First-principles data

[DFT (r2SCAN)] AgZn2BO4 (I-42m, tetragonal), at T = 600 K: median mean free path (MFP) of heat-conducting phonons = 15 nm, median group velocity of heat-carrying phonons = 2.4 km/s, median τph (heat carriers) = 6.1 ps